Computed values

Compound & Space group & Theory & Result \\
\hline
Ba$_{3}$Y$_{3}$MgSe$_{8}$ & R$\bar{3}$m & r²SCAN+rVV10 & barium electric field gradient (V$_{zz}$) -8.34 ×10²¹ V/m²; (V$_{xx}$ − V$_{yy}$)/V$_{zz}$ at the Ba site 0.52; unsigned quadrupole coupling constant (QCC) of Ba 47.6 MHz; highest nuclear quadrupole resonance frequency of barium 24.9 MHz; yttrium electric field gradient (V$_{zz}$) 2.52 ×10²¹ V/m²; (V$_{xx}$ − V$_{yy}$)/V$_{zz}$ at the Y site 0.65 \\
LiBaLaCl$_{6}$ & P$\bar{3}$1c & r²SCAN+rVV10 & chlorine electric field gradient (V$_{zz}$) -2.60 ×10²¹ V/m²; (V$_{xx}$ − V$_{yy}$)/V$_{zz}$ at the Cl site 0.73; unsigned quadrupole coupling constant (QCC) of Cl 5.13 MHz; highest nuclear quadrupole resonance frequency of chlorine 2.78 MHz \\
Sc$_{2}$Co$_{5}$GeB$_{2}$ & P4/mbm & r²SCAN & scandium electric field gradient (V$_{zz}$) -2.76 ×10²¹ V/m²; (V$_{xx}$ − V$_{yy}$)/V$_{zz}$ at the Sc site 0.03; unsigned quadrupole coupling constant (QCC) of Sc 14.7 MHz; highest nuclear quadrupole resonance frequency of scandium 3.14 MHz; germanium electric field gradient (V$_{zz}$) 7.74 ×10²¹ V/m²; (V$_{xx}$ − V$_{yy}$)/V$_{zz}$ at the Ge site 0.00 \\
BaAg$_{2}$Zn$_{4}$ & I4/mmm & r²SCAN & zinc electric field gradient (V$_{zz}$) -2.57 ×10²¹ V/m²; (V$_{xx}$ − V$_{yy}$)/V$_{zz}$ at the Zn site 0.57; unsigned quadrupole coupling constant (QCC) of Zn 7.59 MHz; highest nuclear quadrupole resonance frequency of zinc 2.15 MHz \\
Ho$_{3}$Ni$_{6}$Al$_{2}$ & Im$\bar{3}$m & r²SCAN & nickel electric field gradient (V$_{zz}$) -3.03 ×10²¹ V/m²; (V$_{xx}$ − V$_{yy}$)/V$_{zz}$ at the Ni site 0.13; unsigned quadrupole coupling constant (QCC) of Ni 11.9 MHz; highest nuclear quadrupole resonance frequency of nickel 5.95 MHz; aluminum electric field gradient (V$_{zz}$) 2.13 ×10²¹ V/m²; (V$_{xx}$ − V$_{yy}$)/V$_{zz}$ at the Al site 0.00 \\
Ru$_{6}$ZnGa$_{5}$ & Cmmm & r²SCAN & zinc electric field gradient (V$_{zz}$) 0.04 ×10²¹ V/m²; (V$_{xx}$ − V$_{yy}$)/V$_{zz}$ at the Zn site 0.93; unsigned quadrupole coupling constant (QCC) of Zn 0.123 MHz; highest nuclear quadrupole resonance frequency of zinc 0.033 MHz \\
Na$_{3}$Tl$_{3}$HgBr$_{8}$ & R$\bar{3}$m & r²SCAN+rVV10 & sodium electric field gradient (V$_{zz}$) 0.158 ×10²¹ V/m²; (V$_{xx}$ − V$_{yy}$)/V$_{zz}$ at the Na site 0.19; unsigned quadrupole coupling constant (QCC) of Na 0.398 MHz; highest nuclear quadrupole resonance frequency of sodium 0.200 MHz; thallium electric field gradient (V$_{zz}$) -6.59 ×10²¹ V/m² \\
C$_{7}$H$_{5}$CdN$_{3}$S$_{2}$ & P2$_{1}$/c & r²SCAN+rVV10 & cadmium electric field gradient (V$_{zz}$) 6.33 ×10²¹ V/m²; (V$_{xx}$ − V$_{yy}$)/V$_{zz}$ at the Cd site 0.60 \\
ScAu$_{6}$In & C2/m & r²SCAN & scandium electric field gradient (V$_{zz}$) -1.06 ×10²¹ V/m²; (V$_{xx}$ − V$_{yy}$)/V$_{zz}$ at the Sc site 0.79; unsigned quadrupole coupling constant (QCC) of Sc 5.63 MHz; highest nuclear quadrupole resonance frequency of scandium 1.13 MHz; indium electric field gradient (V$_{zz}$) -4.48 ×10²¹ V/m²; (V$_{xx}$ − V$_{yy}$)/V$_{zz}$ at the In site 0.96 \\
ScCu$_{9}$Ga$_{2}$ & R$\bar{3}$m & r²SCAN & scandium electric field gradient (V$_{zz}$) 3.00 ×10²¹ V/m²; (V$_{xx}$ − V$_{yy}$)/V$_{zz}$ at the Sc site 0.00; unsigned quadrupole coupling constant (QCC) of Sc 15.9 MHz; highest nuclear quadrupole resonance frequency of scandium 3.42 MHz; gallium electric field gradient (V$_{zz}$) -1.08 ×10²¹ V/m²; (V$_{xx}$ − V$_{yy}$)/V$_{zz}$ at the Ga site 0.00 \\
LaY$_{2}$Ni & P4/mmm & r²SCAN & lanthanum electric field gradient (V$_{zz}$) -12.5 ×10²¹ V/m²; (V$_{xx}$ − V$_{yy}$)/V$_{zz}$ at the La site 0.00; unsigned quadrupole coupling constant (QCC) of La 62.0 MHz; highest nuclear quadrupole resonance frequency of lanthanum 13.3 MHz; yttrium electric field gradient (V$_{zz}$) -0.02 ×10²¹ V/m²; nickel electric field gradient (V$_{zz}$) 1.77 ×10²¹ V/m² \\
TaNiPt4 & Cmmm & r²SCAN & tantalum electric field gradient (V$_{zz}$) -10.1 ×10²¹ V/m²; unsigned quadrupole coupling constant (QCC) of Ta 777 MHz; highest nuclear quadrupole resonance frequency of tantalum 166 MHz; nickel electric field gradient (V$_{zz}$) -4.35 ×10²¹ V/m²; (V$_{xx}$ − V$_{yy}$)/V$_{zz}$ at the Ni site 0.20 \\
Ge$_{5}$Se$_{4}$S & C2/m & r²SCAN & sulfur electric field gradient (V$_{zz}$) -0.91 ×10²¹ V/m²; unsigned quadrupole coupling constant (QCC) of S 1.52 MHz; highest nuclear quadrupole resonance frequency of sulfur 0.785 MHz \\
BaCa$_{10}$Mg$_{2}$ & Fmmm & r²SCAN & barium electric field gradient (V$_{zz}$) -2.12 ×10²¹ V/m²; (V$_{xx}$ − V$_{yy}$)/V$_{zz}$ at the Ba site 0.51; unsigned quadrupole coupling constant (QCC) of Ba 12.1 MHz; highest nuclear quadrupole resonance frequency of barium 6.29 MHz; magnesium electric field gradient (V$_{zz}$) 0.59 ×10²¹ V/m²; (V$_{xx}$ − V$_{yy}$)/V$_{zz}$ at the Mg site 0.40 \\
SrCa$_{6}$Zn$_{2}$ & C2/m & r²SCAN & strontium electric field gradient (V$_{zz}$) -3.27 ×10²¹ V/m²; (V$_{xx}$ − V$_{yy}$)/V$_{zz}$ at the Sr site 0.25; unsigned quadrupole coupling constant (QCC) of Sr 24.1 MHz; highest nuclear quadrupole resonance frequency of strontium 4.00 MHz; zinc electric field gradient (V$_{zz}$) -1.54 ×10²¹ V/m²; (V$_{xx}$ − V$_{yy}$)/V$_{zz}$ at the Zn site 0.77 \\
NaScB$_{14}$ & Imma & r²SCAN & sodium electric field gradient (V$_{zz}$) 1.18 ×10²¹ V/m²; (V$_{xx}$ − V$_{yy}$)/V$_{zz}$ at the Na site 0.53; unsigned quadrupole coupling constant (QCC) of Na 2.97 MHz; highest nuclear quadrupole resonance frequency of sodium 1.56 MHz; scandium electric field gradient (V$_{zz}$) -9.21 ×10²¹ V/m²; (V$_{xx}$ − V$_{yy}$)/V$_{zz}$ at the Sc site 0.85 \\
TlPHS$_{3}$ & C2/m & r²SCAN & thallium electric field gradient (V$_{zz}$) 3.34 ×10²¹ V/m²; (V$_{xx}$ − V$_{yy}$)/V$_{zz}$ at the Tl site 0.58; phosphorus electric field gradient (V$_{zz}$) -1.53 ×10²¹ V/m²; (V$_{xx}$ − V$_{yy}$)/V$_{zz}$ at the P site 0.90; hydrogen electric field gradient (V$_{zz}$) 0.38 ×10²¹ V/m²; (V$_{xx}$ − V$_{yy}$)/V$_{zz}$ at the H site 0.28 \\
BiGaZrO5 & C2/c & r²SCAN & bismuth electric field gradient (V$_{zz}$) 47.6 ×10²¹ V/m²; (V$_{xx}$ − V$_{yy}$)/V$_{zz}$ at the Bi site 0.60; unsigned quadrupole coupling constant (QCC) of Bi 486 MHz; highest nuclear quadrupole resonance frequency of bismuth 78.5 MHz; gallium electric field gradient (V$_{zz}$) 3.22 ×10²¹ V/m²; (V$_{xx}$ − V$_{yy}$)/V$_{zz}$ at the Ga site 0.26 \\
YCoF$_{7}$ & P2$_{1}$/c & r²SCAN+U & yttrium electric field gradient (V$_{zz}$) -6.28 ×10²¹ V/m²; (V$_{xx}$ − V$_{yy}$)/V$_{zz}$ at the Y site 0.38; cobalt electric field gradient (V$_{zz}$) 13.1 ×10²¹ V/m²; (V$_{xx}$ − V$_{yy}$)/V$_{zz}$ at the Co site 0.59; unsigned quadrupole coupling constant (QCC) of Co 133 MHz; highest nuclear quadrupole resonance frequency of cobalt 27.4 MHz \\
FrSb$_{2}$S$_{4}$ & P$\bar{1}$ & r²SCAN+rVV10 & francium electric field gradient (V$_{zz}$) -11.6 ×10²¹ V/m²; (V$_{xx}$ − V$_{yy}$)/V$_{zz}$ at the Fr site 0.16 \\
C$_{12}$H$_{8}$Cl$_{2}$N$_{4}$Ni & P2$_{1}$/c & r²SCAN+rVV10 & nickel electric field gradient (V$_{zz}$) -5.92 ×10²¹ V/m²; (V$_{xx}$ − V$_{yy}$)/V$_{zz}$ at the Ni site 0.45; unsigned quadrupole coupling constant (QCC) of Ni 23.2 MHz; highest nuclear quadrupole resonance frequency of nickel 12.0 MHz; chlorine electric field gradient (V$_{zz}$) -9.11 ×10²¹ V/m²; (V$_{xx}$ − V$_{yy}$)/V$_{zz}$ at the Cl site 0.41 \\
Cu$_{4}$CdZnSn$_{2}$S$_{8}$ & P$\bar{4}$2m & r²SCAN & copper electric field gradient (V$_{zz}$) 1.13 ×10²¹ V/m²; (V$_{xx}$ − V$_{yy}$)/V$_{zz}$ at the Cu site 0.47; unsigned quadrupole coupling constant (QCC) of Cu 6.02 MHz; highest nuclear quadrupole resonance frequency of copper 3.12 MHz; cadmium electric field gradient (V$_{zz}$) -0.018 ×10²¹ V/m²; (V$_{xx}$ − V$_{yy}$)/V$_{zz}$ at the Cd site 0.00 \\
CaRu2Zn2C & P4/mmm & r²SCAN & carbon electric field gradient (V$_{zz}$) 3.93 ×10²¹ V/m²; (V$_{xx}$ − V$_{yy}$)/V$_{zz}$ at the C site 0.00 \\
Th$_{2}$TlH$_{4}$ & I4/mcm & r²SCAN & hydrogen electric field gradient (V$_{zz}$) 0.27 ×10²¹ V/m²; (V$_{xx}$ − V$_{yy}$)/V$_{zz}$ at the H site 0.17; unsigned quadrupole coupling constant (QCC) of H 0.019 MHz; highest nuclear quadrupole resonance frequency of hydrogen 0.015 MHz \\